Computed values

## Hf2Co2Ni5 (C2/m)
r²SCAN results
volumetric mass density: 11.28 g cm⁻³
formation energy with respect to competing phases: 43 meV/atom
cohesive energy: 5.41 eV per atom
density of states at the Fermi energy: 0.64 per eV per atom

## BaZrBi₂ (#166)
r²SCAN+rVV10 results
bulk modulus B: 50 GPa

## CaPdZn₃ (#63)
r²SCAN results
ratio of absorption cross-section to particle volume for a small sphere suspended in water at wavelengths of 400 to 700 nm: 25 μm²/μm³
ratio of absorption cross-section to particle volume for a small sphere suspended in water at wavelengths of 700 to 1350 nm: 2.7 μm²/μm³

## CaMg3Au4 (P4/mmm)
r²SCAN results
λ at the reflectance dip: 670 nm
minimum reflectance of the dip: 80 %